Fe4ZnGa (C2/m) by PET-OMat-S (machine-learned potential) → unit cell volume 147.4 Å³, number of atoms in the cell 12
zinc beryllium selenide ZnBeSe2 (No. 122) by r2SCAN → unit cell volume (Z = 4) 316.2 Å³
La2BrCl2 (No. 12) by HSEsol → unit cell volume (20 atoms) 622.8 Å³
titanium tantalum vanadium oxide TiTaVO6 (No. 109) by r2SCAN+U → unit-cell volume 783.4 Å³, number of atoms in the cell 72
lanthanum nickel phosphide LaNi8P2 (No. 12) by r2SCAN → cell volume (22 atoms) 275.0 Å³
intermetallic DyRhBi (No. 189) by r2SCAN → volume of the unit cell 198.5 Å³, number of formula units Z 3
Ti2N2O (No. 36) by MACE-MPA-0 (machine-learned potential) → unit-cell volume 337.1 Å³, number of atoms in the cell 20
Zr8C4O3 (No. 166) by r2SCAN → cell volume V (hexagonal axes) 606.6 Å³, number of atoms in the cell 45
Sn4S7Se (No. 160) by PBEsol → conventional cell volume (hexagonal axes) 847.5 Å³, number of formula units Z 3
cubic SrF2 (Fm-3m) by CHGNet 0.3.0 (machine-learned potential) → volume of the unit cell (Z = 4) 201.2 Å³, volume per atom 16.77 Å³
intermetallic La2Pt4AuGa3 (No. 115) by r2SCAN → unit cell volume (Z = 1) 197.6 Å³, volume per atom 19.76 Å³
Ga2Ir2MnTi2Mg (No. 115) by r2SCAN → unit cell volume 117.8 Å³, number of atoms in the cell 8
ZnCd3STe3 (No. 160) by Stillinger-Weber (force field) → unit cell volume (hexagonal axes, 24 atoms) 722.5 Å³
TiTa3C2 (P3m1) by LDA → cell volume V 79.12 Å³, number of atoms in the cell 6
intermetallic Ca6Y2NiPt (No. 38) by r2SCAN → cell volume V 683.0 Å³, number of formula units Z 2, volume per atom 34.15 Å³
ruthenium iron carbide RuFe3C4 (No. 146) by PET-OMat-S (machine-learned potential) → conventional cell volume (hexagonal axes, Z = 3) 212.9 Å³
zirconium monoboride (ZrB) (No. 166) by PBEsol → unit-cell volume (hexagonal axes, 12 atoms) 163.0 Å³
intermetallic TiWCoCu (No. 6) by r2SCAN → unit cell volume (Z = 2) 108.5 Å³
NaTl2Cd(PO4)3 (C2/c) by r2SCAN+rVV10 → unit cell volume (76 atoms) 993.3 Å³
calcium platinum oxide Ca3PtO (No. 221) by PBE → volume of the conventional unit cell 104.0 Å³, number of atoms in the cell 5
hafnium titanium arsenide HfTiAs (No. 62) by r2SCAN → unit cell volume 207.5 Å³, number of formula units Z 4
Ni4Hf4Si3Ge (No. 215) by MACE-MPA-0 (machine-learned potential) → cell volume (12 atoms) 194.0 Å³
Hg2TeF5 (No. 92) by r2SCAN+rVV10 → cell volume 581.1 Å³, number of formula units Z 4, volume per atom 18.16 Å³
AuScHg2 (Fm-3m) by PBEsol → conventional cell volume 295.3 Å³, number of atoms in the cell 16, volume per atom 18.46 Å³
GeSiO4 (Cmmm) by SevenNet-0 (machine-learned potential) → unit-cell volume 106.4 Å³, number of atoms in the cell 12
cadmium mercury zinc telluride Cd2HgZnTe4 (No. 6) by PET-OMat-S (machine-learned potential) → conventional cell volume 277.8 Å³, number of formula units Z 1, volume per atom 34.73 Å³
SrCuSb (P63/mmc) by r2SCAN+SOC → cell volume V 156.6 Å³, number of formula units Z 2
Sn2CdBeSb2As2 (No. 42) by MACE-MPA-0 (machine-learned potential) → cell volume (32 atoms) 915.2 Å³
Cs2KRbSe2 (P-4m2) by GAM → unit-cell volume (6 atoms) 294.2 Å³, volume per atom 49.03 Å³
Pt2Zr2TeS2Se5 (No. 6) by r2SCAN+rVV10 → unit cell volume 278.6 Å³, number of formula units Z 1, volume per atom 23.22 Å³
intermetallic Ta2Nb3Ti2 (No. 166) by PET-OMat-S (machine-learned potential) → unit cell volume (hexagonal axes, Z = 3) 376.0 Å³
SnHgAg2S3Te (No. 8) by LDA → unit cell volume 402.4 Å³, number of formula units Z 2, volume per atom 25.15 Å³